BiGaIn2S6 (Cm, no. 8) by HISS+SOC (remark: doubtful: it includes the strain energy of another functional's geometry) => ΔH_mix relative to BiInS3 (Cmc21) and GaInS3 (Cmc21) 93.76 meV per atom